Simulation summary

spinel cadmium manganite by r²SCAN+U -> mass per unit volume 5.66 g/cc, E_hull (compound itself excluded from the hull) -20 meV/atom